Computed values

pyrite PtN<sub>2</sub>, conduction electrons
functional: HSE06 + spin-orbit coupling
thermopower at 900 K for a doping level of 1e+18 cm⁻³: -861 μV/K
thermopower at 900 K for a doping level of 1e+19 cm⁻³: -663 μV/K
thermopower at 900 K for a doping level of 1e+20 cm⁻³: -466 μV/K
thermopower at 900 K for a doping level of 1e+21 cm⁻³: -275 μV/K